- Sr3BiSe4 [I4/mmm]: r²SCAN+rVV10 imaginary part of the interband dielectric function at 0.5 eV 0.65, imaginary part of the interband dielectric function at 0.75 eV 0.23, imaginary part of the interband dielectric function at 1 eV 0.15, imaginary part of the interband dielectric function at 1.25 eV 0.08, imaginary part of the interband dielectric function at 1.5 eV 0.04, imaginary part of the interband dielectric function at 2 eV 0.02